formula, space group, theory, remark, magnetization M [Bohr magnetons per atom]
tetragonal MnZn4Te5, I-4, r²SCAN+rVV10, -, 0.00
Rb3CaMgSbO6, C2, r²SCAN, -, 0.00
tetragonal InPt2Sm2, P4/mbm, GGA-PBE, 4f moments left out, 0.00
monoclinic GeNBr, Cm, r²SCAN+rVV10, -, 0.00
triclinic Mo2O5Cl2, P-1, r²SCAN+U+rVV10, -, 0.00
hexagonal SiP2O7, P63/m, r²SCAN, -, 0.00
rhombohedral PaCuN2, R-3m, r²SCAN+rVV10, -, 0.00
monoclinic W2MnI8, C2/m, r²SCAN+U+rVV10, the magnetic order is undecided, 0.00
CsNaPbO3, C2/c, r²SCAN+rVV10, -, 0.00
cubic BiPtThH, F-43m, r²SCAN+rVV10, -, 0.00
Hg3I, P-62m, r²SCAN+rVV10, -, 0.00
monoclinic InLi3Cl6, C2/m, r²SCAN+rVV10, -, 0.00
KNaNi2O4, Cmcm, r²SCAN+U, -, 0.00
Ta8TeBr, Amm2, r²SCAN+rVV10, -, 0.00
hexagonal AlSbCl6, P63, r²SCAN+rVV10, -, 0.00
K3CdTl12, Fm-3, r²SCAN+rVV10, -, 0.00